Computed values

RbAgMg$_{2}$Sb$_{2}$ [P4mm] by PET-OMAD-S (machine-learned potential) (remark: doubtful: the cell and its end members may not have kept one structure) => energy of mixing from RbMgSb and AgMgSb in the P4/nmm structure 56.21 meV/atom